Computed values

| Crystal | Space group | Method | Result |
|---|---|---|---|
| CsRbLi2Cl4 | Amm2, No. 38 | DFT (r2SCAN) | cell volume V 451.0 Å³; number of formula units Z 2 |
| Ta2WN3 | P-62c, No. 190 | DFT (LDA) | unit cell volume 131.1 Å³; number of atoms in the cell 12 |
| NaCdCl3 | Pm-3m, No. 221 | DFT (LDA) | conventional cell volume 129.8 Å³; number of formula units Z 1 |
| CaPtO3 | P63/mmc, No. 194 | DFT (r2SCAN) | unit cell volume 132.1 Å³; number of formula units Z 2 |
| FrLiHgSe2 | I-4m2, No. 119 | DFT-PBEsol | cell volume V 281.4 Å³; number of atoms in the cell 10; volume per atom 28.14 Å³ |
| Ni7Ir | Fm-3m, No. 225 | DFT (r2SCAN) | cell volume V (32 atoms) 356.8 Å³ |
| Pd14PtAl | Amm2 | DFT (r2SCAN) | unit cell volume 475.8 Å³; number of atoms in the cell 32; volume per atom 14.87 Å³ |
| MgCd7S4Te2Se2 | Pm, No. 6 | PET-MAD-S 1.6+D3(BJ) (machine-learned potential) | unit-cell volume 442.6 Å³; number of formula units Z 1 |